compound, symmetry, theory, remark, result, observed
SnAg2CsCl8, "P-1, triclinic", r2SCAN+rVV10, -, E_hull 51 meV atom⁻¹; crystal binding energy relative to isolated atoms 2.93 eV atom⁻¹; calculated density 3.71 g cm⁻³; formation energy with SOC -1.168 eV atom⁻¹, -
C15H9BrCl2O, P21, r2SCAN+rVV10, -, E_hull 240 meV atom⁻¹; crystal binding energy relative to isolated atoms 5.17 eV atom⁻¹; calculated density 1.79 g cm⁻³, -
ZnCu2O4, "Fd-3m, cubic", r2SCAN, -, E_hull 0.0 meV atom⁻¹; crystal binding energy relative to isolated atoms 3.88 eV atom⁻¹; calculated density 6.03 g cm⁻³, -
PuTl2NaI6, "R3, rhombohedral", r2SCAN+U, -, E_hull 13 meV atom⁻¹; calculated density 5.34 g cm⁻³, -
SnP2O6, "C2/c, monoclinic", r2SCAN, -, E_hull 69 meV atom⁻¹; crystal binding energy relative to isolated atoms 5.08 eV atom⁻¹; calculated density 3.11 g cm⁻³; formation energy with SOC -2.063 eV atom⁻¹, SnP2O6 (amorphous): density 3.38 g/cm³ (296 K)
DyH2I, "R-3m, rhombohedral", r2SCAN+rVV10, 4f levels left out, E_hull 2 meV atom⁻¹; calculated density 6.91 g cm⁻³; formation energy with SOC -1.064 eV atom⁻¹, -
MnSrTlBr6, "P-3, trigonal", r2SCAN+U+rVV10, -, E_hull 85 meV atom⁻¹; calculated density 4.65 g cm⁻³; formation energy with SOC -1.367 eV atom⁻¹, -
yttrium gallium garnet (Ga5Y3O12), -, r2SCAN, -, E_hull 0.0 meV atom⁻¹; crystal binding energy relative to isolated atoms 5.85 eV atom⁻¹; calculated density 5.79 g cm⁻³, "density 5.79 g/cm³ (garnet, single crystal, 298 K)"